First-principles data

Nb$_{2}$KCsO$_{6}$ in P4/mmm, No. 123 was studied in DFT (r2SCAN), where its cell volume V equals 133.8 Å³ and its number of formula units Z equals 1.
BaGa₂GeTe₆ in P1, triclinic was studied in HSEsol, where its cell volume V (Z = 1) equals 330.3 Å³.
Within DFT (PBE), SnCdCu$_{2}$ in P$\bar{6}$m2, No. 187 is found to have a cell volume V (4 atoms) of 76.50 Å³ and a volume per atom of 19.13 Å³.
Hf2AsP in R3m was studied in DFT (PBEsol), where its cell volume V (hexagonal axes) equals 219.6 Å³ and its number of formula units Z equals 3.
Al$_{2}$VGe in P4/mmm, No. 123 was studied in SevenNet-l3i5 (machine-learned potential), where its cell volume V equals 59.99 Å³ and its number of atoms in the cell equals 4.
Pb3Hg3Se5Te in P3m1 was studied in DFT (LDA), where its cell volume V (12 atoms) equals 397.9 Å³.
Within PET-MAD-S 1.6 (machine-learned potential), ZrLu$_{2}$Ba in P$\bar{6}$m2, No. 187 is found to have a cell volume V (4 atoms) of 122.8 Å³.
TaNb2Mo3 in Amm2 was studied in r²SCAN+SOC, where its cell volume V (Z = 2) equals 200.3 Å³.
Within MACE-MPA-0 (machine-learned potential), NiHfGeSi in P4/nmm, No. 129 is found to have a cell volume V (8 atoms) of 124.4 Å³.
Within PET-OMAD-S (machine-learned potential), CdAl4As4S in Cm is found to have a cell volume V of 463.3 Å³ and a number of formula units Z of 2.
Within BEEF-vdW, orthorhombic perovskite calcium zirconium trioxide is found to have a cell volume V (20 atoms) of 265.4 Å³.
CuBiI in R$\bar{3}$m, No. 166 was studied in r²SCAN+rVV10, where its cell volume V (hexagonal axes) equals 558.7 Å³ and its number of atoms in the cell equals 18.
Within PBE+D3(BJ), InSbSe$_{3}$ in C2/m, No. 12 is found to have a cell volume V (20 atoms) of 511.2 Å³.
ZnGeN2 in P3m1 was studied in DFT (PBEsol), where its cell volume V equals 46.20 Å³, its number of formula units Z equals 1 and its volume per atom equals 11.55 Å³.
Within DFT (r2SCAN), Lu$_{2}$S$_{3}$O in Cm, No. 8 is found to have a cell volume V of 237.6 Å³ and a number of formula units Z of 2.
Within r²SCAN+D3(BJ)-ATM, ScInOSe2 in P4/nmm is found to have a cell volume V of 202.4 Å³, a number of atoms in the cell of 10 and a volume per atom of 20.24 Å³.
Ca4ZnO5 in I4/mmm was studied in DFT (PBE), where its cell volume V equals 269.0 Å³, its number of formula units Z equals 2 and its volume per atom equals 13.45 Å³.
Within PET-OMAD-S (machine-learned potential), Y$_{4}$N$_{2}$Br$_{3}$Cl$_{3}$ in Cm, No. 8 is found to have a cell volume V of 580.0 Å³ and a number of formula units Z of 2.
Ge$_{2}$Te$_{3}$ in C2/m, No. 12 was studied in r²SCAN+rVV10, where its cell volume V equals 705.4 Å³, its number of formula units Z equals 4 and its volume per atom equals 35.27 Å³.
Within PET-MAD-S 1.6+D3(BJ) (machine-learned potential), Cd$_{5}$Se$_{4}$Te in F222, No. 22 is found to have a cell volume V of 1181 Å³ and a number of formula units Z of 4.
Within hybrid DFT (HSE06), Ga$_{2}$ZnAu in Cmcm, No. 63 is found to have a cell volume V (Z = 4) of 282.7 Å³.
PdFe$_{3}$ in P6$_{3}$/mmc, No. 194 was studied in DFT (r2SCAN), where its cell volume V (8 atoms) equals 104.9 Å³.
Ag2ZnSiTe4 in I-42m was studied in MACE-MPA-0 (machine-learned potential), where its cell volume V equals 496.8 Å³, its number of atoms in the cell equals 16 and its volume per atom equals 31.05 Å³.
Cu3Al5 in P2/m was studied in HSE12s+SOC, where its cell volume V equals 116.1 Å³ and its number of atoms in the cell equals 8.